Within HSE12s, Ta₂V₃Cr in R3̄m, rhombohedral is found to have a unit-cell volume (hexagonal axes) of 259.5 Å³ and a number of atoms in the cell of 18.

Ta₅HfC₆ in P3̄m1, trigonal was studied in GGA-PBE, where its volume of the unit cell equals 137.1 Å³ and its number of atoms in the cell equals 12.

Within r2SCAN+D3(BJ), C₁₂H₁₂Cl₄N₂Ni in P1̄, triclinic is found to have a unit cell volume (31 atoms) of 344.3 Å³ and a volume per atom of 11.11 Å³.

Within GGA-PBEsol, Cs₂Li₂SeS in P1̄, triclinic (remark: doubtful: it relaxed to a cell whose proportions differ from the given one's by over 8%) is found to have a volume of the unit cell of 427.3 Å³, a number of formula units Z of 2 and a volume per atom of 35.61 Å³.

Within r²SCAN, Ni₉Sn in P3̄m1, trigonal is found to have a cell volume V (Z = 2) of 227.8 Å³.

Within r²SCAN, CoRhNi₆Cu₆ in Pm, monoclinic is found to have a unit cell volume (14 atoms) of 157.7 Å³.

SrLaPt₈B₂ in P6/mmm, hexagonal was studied in r²SCAN, where its cell volume equals 199.8 Å³, its number of formula units Z equals 1 and its volume per atom equals 16.65 Å³.

KInTe₂ in I4/mcm, tetragonal was studied in GGA-PBEsol, where its unit-cell volume equals 528.4 Å³ and its number of formula units Z equals 4.

Within r²SCAN, Hf₂V₃Os in R3̄m, rhombohedral is found to have a unit-cell volume (hexagonal axes) of 290.5 Å³ and a number of atoms in the cell of 18.

Within r²SCAN, CrMnZn2 in Pm is found to have a cell volume V (Z = 1) of 56.40 Å³.

CsZnAlF₆ in P312, trigonal was studied in r2SCAN+SOC, where its unit cell volume equals 151.8 Å³ and its number of atoms in the cell equals 9.

Within r2SCAN+rVV10, C₁₂H₁₆N₂O₄S₂ in P2₁, monoclinic is found to have a volume of the unit cell of 688.3 Å³ and a number of formula units Z of 2.

KNiN₃O₉ in P6̄c2, hexagonal was studied in PBE+U, where its unit-cell volume equals 397.0 Å³, its number of formula units Z equals 2 and its volume per atom equals 14.18 Å³.

LiCu₆Al in Amm2, orthorhombic was studied in GGA-PBEsol, where its cell volume V (16 atoms) equals 188.1 Å³.

Within r²SCAN, MnNi₄RuPt₂ in I4/mmm, tetragonal is found to have a cell volume (Z = 2) of 203.8 Å³ and a volume per atom of 12.74 Å³.

Within r²SCAN, Rh₄O₃ in R3̄m, rhombohedral is found to have a conventional cell volume (hexagonal axes) of 502.7 Å³ and a number of formula units Z of 6.

Within N12, Au4AgSn in C2/m is found to have a unit cell volume (Z = 2) of 217.8 Å³ and a volume per atom of 18.15 Å³.

AgLuTe₂ in P4̄n2, tetragonal was studied in r²SCAN, where its unit-cell volume equals 235.0 Å³, its number of formula units Z equals 2 and its volume per atom equals 29.38 Å³.

MgZnSi₂Sb₂P₂ in C2, monoclinic was studied in r²SCAN, where its unit cell volume (16 atoms) equals 383.4 Å³.

Within HSE, Sn₂AlTaO₆ in R3̄, rhombohedral is found to have a unit cell volume (hexagonal axes) of 359.6 Å³ and a number of formula units Z of 3.

NbP in Fm-3m was studied in GGA-PBE, where its conventional cell volume equals 131.3 Å³ and its number of formula units Z equals 4.

Within HSE, Rb₃BiO₃ in P2₁3, cubic is found to have a unit cell volume (28 atoms) of 699.7 Å³.

Within r²SCAN, AgNO2 in Imm2 is found to have a cell volume V (8 atoms) of 107.4 Å³.

Nb₄VN₅ in P6̄m2, hexagonal was studied in PET-OMat-S (machine-learned potential), where its unit cell volume (10 atoms) equals 106.5 Å³.

Within GGA-PBE, Li2Ge2TaNbO10 in P21/m is found to have a volume of the conventional unit cell of 403.7 Å³ and a number of formula units Z of 2.

Within r2SCAN+SOC, Ti₃MoRu₂ in P4/mmm, tetragonal is found to have a unit-cell volume (6 atoms) of 89.10 Å³ and a volume per atom of 14.85 Å³.

Ba₂Pd₂BBr₂ in I4/mmm, tetragonal was studied in r2SCAN+rVV10, where its cell volume V (Z = 2) equals 356.9 Å³ and its volume per atom equals 25.49 Å³.

Within r2SCAN+rVV10, KMgPaTe3 in P21/m is found to have a unit-cell volume of 420.5 Å³ and a number of formula units Z of 2.

Within HSE, chalcopyrite CuGaS₂ is found to have a volume of the unit cell of 303.2 Å³, a number of formula units Z of 4 and a volume per atom of 18.95 Å³.

Within r²SCAN, Zr2CoSi2 in C2/m is found to have a unit cell volume (Z = 4) of 320.0 Å³.

rock-salt RbH was studied in GGA-PBEsol, where its unit cell volume (8 atoms) equals 208.2 Å³.

Within BEEF-vdW, TaW₂Cu in Fm3̄m, cubic is found to have a conventional cell volume of 254.1 Å³ and a number of formula units Z of 4.